Computed values

With DFT (r2SCAN), we obtain for bcc rubidium a N(E) within ~0.2 eV of E_F of 0.820 states/eV per atom and a ⟨v_F⟩ of 8.245 10⁵ m/s.

Calculations on NaLiZnTe2 (space group I-4m2) with hybrid DFT (HSE06) yield a theoretical E_g (direct) of 2.21 eV.